Computed values

formula & space group & method & result \\
\hline
Ca2YPd3 & Cmmm & DFT-r2SCAN & formation energy relative to the convex hull 0.0 meV per atom; cohesive energy 4.19 eV atom⁻¹; DOS at the Fermi level 0.43 per eV per atom; Sommerfeld parameter γ from the bare DOS at E$_F$ 6.12 mJ/(mol K²); calculated density 6.26 g/cm3 \\
SrMgNi2Si2 & P-3m1 & PBEsol+DMFT & electronic specific-heat coefficient γ 6.684 mJ/(mol K²) \\
Sn3SiO8 & Cmmm & PET-OMAD-S (machine-learned potential) & lowest zone-centre optic mode frequency (negative when imaginary) 96.29 cm⁻¹; mean linear expansion coefficient α at 300 K 4.469 ppm/°C; average Grüneisen parameter at 300 K 1.000; heat capacity C$_p$ at 300 K 216.6 J/(mol K); entropy (298.15 K) 195.6 J/(mol K) \\
AsGeSe & Pnna & r2SCAN+rVV10 & phonon contribution to the entropy (T = 50 K) 16.5 J/(mol K); phonon contribution to the entropy (T = 100 K) 41.1 J/(mol K); phonon contribution to the entropy (T = 200 K) 80.4 J/(mol K); phonon contribution to the entropy (T = 298 K) 107.4 J/(mol K); phonon contribution to the entropy (T = 600 K) 158.1 J/(mol K); phonon contribution to the entropy (T = 1000 K) 195.9 J/(mol K) \\
BaNi2Sb2 & P21/m & DFT-r2SCAN & formation energy relative to the convex hull 40 meV per atom; cohesive energy 3.85 eV atom⁻¹; DOS at the Fermi level 0.65 per eV per atom; Sommerfeld parameter γ from the bare DOS at E$_F$ 7.65 mJ/(mol K²); calculated density 7.53 g/cm3; ΔE$_f$ with SOC -0.559 eV atom⁻¹ \\
MoW2B6 & R-3m & PBEsol+DMFT & electronic specific-heat coefficient γ 8.721 mJ/(mol K²) \\
AlGeS & R-3m & r2SCAN+rVV10 & phonon contribution to the entropy (T = 50 K) 7.8 J/(mol K); phonon contribution to the entropy (T = 100 K) 23.4 J/(mol K); phonon contribution to the entropy (T = 200 K) 54.9 J/(mol K); phonon contribution to the entropy (T = 298 K) 79.5 J/(mol K); phonon contribution to the entropy (T = 600 K) 128.1 J/(mol K); phonon contribution to the entropy (T = 1000 K) 165.6 J/(mol K) \\
HfRuRhGe & I-4m2 & DFT-r2SCAN & formation energy relative to the convex hull 91 meV per atom; cohesive energy 6.21 eV atom⁻¹; DOS at the Fermi level 0.25 per eV per atom; Sommerfeld parameter γ from the bare DOS at E$_F$ 2.36 mJ/(mol K²); calculated density 12.41 g/cm3; ΔE$_f$ with SOC -0.712 eV atom⁻¹ \\
Fe$_3$As (iron arsenide) & Pm-3m & PBEsol+DMFT & electronic specific-heat coefficient γ 112.92 mJ/(mol K²) \\
Sr-Ag-Sn compound Sr$_2$AgSn$_5$ & I4mm & DFT-r2SCAN & formation energy relative to the convex hull 105 meV per atom; cohesive energy 3.20 eV atom⁻¹; DOS at the Fermi level 0.49 per eV per atom; Sommerfeld parameter γ from the bare DOS at E$_F$ 9.28 mJ/(mol K²); calculated density 6.11 g/cm3; ΔE$_f$ with SOC -0.355 eV atom⁻¹ \\
La-Pd compound LaPd$_5$ & P6/mmm & DFT-r2SCAN & phonon contribution to the entropy (T = 50 K) 43.2 J/(mol K); phonon contribution to the entropy (T = 100 K) 107.4 J/(mol K); phonon contribution to the entropy (T = 200 K) 196.2 J/(mol K); phonon contribution to the entropy (T = 298 K) 252.6 J/(mol K); phonon contribution to the entropy (T = 600 K) 355.2 J/(mol K); phonon contribution to the entropy (T = 1000 K) 431.4 J/(mol K) \\
Sr-La-Pt-Au compound SrLaPtAu & Amm2 & DFT-r2SCAN & formation energy relative to the convex hull 72 meV per atom; cohesive energy 4.68 eV atom⁻¹; DOS at the Fermi level 0.72 per eV per atom; Sommerfeld parameter γ from the bare DOS at E$_F$ 6.84 mJ/(mol K²); calculated density 9.51 g/cm3; ΔE$_f$ with SOC -0.957 eV atom⁻¹ \\